First-principles data

r2SCAN+rVV10 run on BaS2Sr [#129], T = 300 K finished: lattice thermal conductivity along the a axis = 6.0 W m-1 K-1, lattice thermal conductivity along the b axis = 6.0 W m-1 K-1, phonon thermal conductivity parallel to c = 4.0 W m-1 K-1
r²SCAN run on SrPdF4 [I4/mcm], at 600 K finished: lattice thermal conductivity along the a axis = 2.4 W m-1 K-1, lattice thermal conductivity along the b axis = 2.4 W m-1 K-1, phonon thermal conductivity parallel to c = 3.1 W m-1 K-1
r²SCAN run on CuMgO8S2 [#14], T = 600 K finished: lattice thermal conductivity along the a axis = 2.1 W m-1 K-1, lattice thermal conductivity along the b axis = 2.5 W m-1 K-1, phonon thermal conductivity parallel to c = 2.4 W m-1 K-1
r2SCAN+rVV10 run on CrMoS2Se2 [#187], T = 300 K finished: lattice thermal conductivity along the a axis = 62 W m-1 K-1, lattice thermal conductivity along the b axis = 62 W m-1 K-1, phonon thermal conductivity parallel to c = 1.5 W m-1 K-1
r²SCAN run on CdMg2O3 [#164], T = 300 K finished: lattice thermal conductivity κL = 10 W m-1 K-1, isotopically pure lattice thermal conductivity = 11 W m-1 K-1, polycrystalline lattice thermal conductivity (100 nm grain size) = 7.3 W m-1 K-1, thermal diffusivity due to phonons = 3.3 mm²/s, isochoric heat capacity Cv = 3.15 MJ/(m³ K), specific-heat-weighted anharmonic phonon linewidth in percent of frequency = 1.9
r²SCAN run on MnOSeSr [#11], T = 300 K finished: lattice thermal conductivity along the a axis = 2.7 W m-1 K-1, lattice thermal conductivity along the b axis = 4.7 W m-1 K-1, phonon thermal conductivity parallel to c = 2.8 W m-1 K-1
r2SCAN+U run on MnO3Ti-I, T = 300 K finished: lattice thermal conductivity along the a axis = 8.8 W m-1 K-1, lattice thermal conductivity along the b axis = 8.8 W m-1 K-1, phonon thermal conductivity parallel to c = 7.5 W m-1 K-1
r2SCAN+rVV10 run on Se3SrZr [#62], T = 600 K finished: lattice thermal conductivity κL = 0.96 W m-1 K-1, isotopically pure lattice thermal conductivity = 0.96 W m-1 K-1, polycrystalline lattice thermal conductivity (100 nm grain size) = 0.86 W m-1 K-1, thermal diffusivity due to phonons = 0.60 mm²/s, isochoric heat capacity Cv = 1.59 MJ/(m³ K), specific-heat-weighted anharmonic phonon linewidth in percent of frequency = 5.0
r²SCAN run on Bi7F11O5 [#5], T = 300 K finished: lattice thermal conductivity along the a axis = 1.1 W m-1 K-1, lattice thermal conductivity along the b axis = 0.99 W m-1 K-1, phonon thermal conductivity parallel to c = 1.5 W m-1 K-1
r²SCAN run on I6K2O18Ti [#148], T = 300 K finished: lattice thermal conductivity along the a axis = 1.4 W m-1 K-1, lattice thermal conductivity along the b axis = 1.4 W m-1 K-1, phonon thermal conductivity parallel to c = 1.3 W m-1 K-1
r²SCAN run on As2CaCd2 [#164], T = 300 K finished: lattice thermal conductivity along the a axis = 2.5 W m-1 K-1, lattice thermal conductivity along the b axis = 2.5 W m-1 K-1, phonon thermal conductivity parallel to c = 2.1 W m-1 K-1
r²SCAN run on Mg2O8Rh3 [#12], T = 300 K finished: lattice thermal conductivity κL = 10 W m-1 K-1, isotopically pure lattice thermal conductivity = 10 W m-1 K-1, polycrystalline lattice thermal conductivity (100 nm grain size) = 7.1 W m-1 K-1, thermal diffusivity due to phonons = 3.8 mm²/s, isochoric heat capacity Cv = 2.76 MJ/(m³ K), specific-heat-weighted anharmonic phonon linewidth in percent of frequency = 1.2
r²SCAN run on Zr2FePtSb2 [I-42d], at 300 K finished: lattice thermal conductivity κL = 9.5 W m-1 K-1, isotopically pure lattice thermal conductivity = 9.7 W m-1 K-1, polycrystalline lattice thermal conductivity (100 nm grain size) = 5.8 W m-1 K-1, thermal diffusivity due to phonons = 4.9 mm²/s, isochoric heat capacity Cv = 1.93 MJ/(m³ K), specific-heat-weighted anharmonic phonon linewidth in percent of frequency = 0.56
r²SCAN run on La4Al2O9 [P21/c], at 600 K finished: lattice thermal conductivity along the a axis = 1.6 W m-1 K-1, lattice thermal conductivity along the b axis = 1.3 W m-1 K-1, phonon thermal conductivity parallel to c = 1.4 W m-1 K-1
r2SCAN+U run on ilmenite CoO3Ti, T = 600 K finished: lattice thermal conductivity along the a axis = 5.0 W m-1 K-1, lattice thermal conductivity along the b axis = 5.0 W m-1 K-1, phonon thermal conductivity parallel to c = 4.7 W m-1 K-1
r²SCAN run on Al2GeO5 [Cmcm], at 300 K finished: lattice thermal conductivity along the a axis = 9.9 W m-1 K-1, lattice thermal conductivity along the b axis = 10 W m-1 K-1, phonon thermal conductivity parallel to c = 9.9 W m-1 K-1
r²SCAN run on Ga2SSe3Zn [#1], T = 300 K finished: lattice thermal conductivity κL = 9.8 W m-1 K-1, isotopically pure lattice thermal conductivity = 10 W m-1 K-1, polycrystalline lattice thermal conductivity (100 nm grain size) = 4.5 W m-1 K-1, thermal diffusivity due to phonons = 6.0 mm²/s, isochoric heat capacity Cv = 1.65 MJ/(m³ K), specific-heat-weighted anharmonic phonon linewidth in percent of frequency = 0.88
r2SCAN+U run on Ga2MnO8Te [#65], T = 300 K finished: lattice thermal conductivity along the a axis = 27 W m-1 K-1, lattice thermal conductivity along the b axis = 13 W m-1 K-1, phonon thermal conductivity parallel to c = 30 W m-1 K-1
r2SCAN+rVV10 run on FeNbS5 [#11], T = 600 K (remark: metallic, and in good metals electrons carry most of the heat; the lattice part leaves out scattering by electrons, so may be too high) finished: lattice thermal conductivity κL = 2.4 W m-1 K-1, isotopically pure lattice thermal conductivity = 2.4 W m-1 K-1, polycrystalline lattice thermal conductivity (100 nm grain size) = 2.0 W m-1 K-1, thermal diffusivity due to phonons = 1.1 mm²/s, isochoric heat capacity Cv = 2.11 MJ/(m³ K), specific-heat-weighted anharmonic phonon linewidth in percent of frequency = 4.0
r2SCAN+U run on MgNiO4Si [#62], T = 300 K finished: lattice thermal conductivity κL = 10 W m-1 K-1, isotopically pure lattice thermal conductivity = 11 W m-1 K-1, polycrystalline lattice thermal conductivity (100 nm grain size) = 6.8 W m-1 K-1, thermal diffusivity due to phonons = 3.7 mm²/s, isochoric heat capacity Cv = 2.78 MJ/(m³ K), specific-heat-weighted anharmonic phonon linewidth in percent of frequency = 1.3
r²SCAN run on BaIn(BO3)F2 [P63/m], at 300 K finished: lattice thermal conductivity κL = 1.3 W m-1 K-1, isotopically pure lattice thermal conductivity = 1.4 W m-1 K-1, polycrystalline lattice thermal conductivity (100 nm grain size) = 1.2 W m-1 K-1, thermal diffusivity due to phonons = 0.58 mm²/s, isochoric heat capacity Cv = 2.32 MJ/(m³ K), specific-heat-weighted anharmonic phonon linewidth in percent of frequency = 5.7
r²SCAN run on Ca2SSe [#123], T = 600 K finished: lattice thermal conductivity κL = 5.7 W m-1 K-1, isotopically pure lattice thermal conductivity = 5.8 W m-1 K-1, polycrystalline lattice thermal conductivity (100 nm grain size) = 3.9 W m-1 K-1, thermal diffusivity due to phonons = 3.5 mm²/s, isochoric heat capacity Cv = 1.65 MJ/(m³ K), specific-heat-weighted anharmonic phonon linewidth in percent of frequency = 2.8
r²SCAN run on Ga5HO8 [#186], T = 300 K finished: lattice thermal conductivity along the a axis = 7.1 W m-1 K-1, lattice thermal conductivity along the b axis = 7.1 W m-1 K-1, phonon thermal conductivity parallel to c = 5.8 W m-1 K-1
r2SCAN+rVV10 run on Bi2Sr2Te5 [#164], T = 600 K finished: lattice thermal conductivity κL = 0.89 W m-1 K-1, isotopically pure lattice thermal conductivity = 0.90 W m-1 K-1, polycrystalline lattice thermal conductivity (100 nm grain size) = 0.76 W m-1 K-1, thermal diffusivity due to phonons = 0.78 mm²/s, isochoric heat capacity Cv = 1.15 MJ/(m³ K), specific-heat-weighted anharmonic phonon linewidth in percent of frequency = 4.1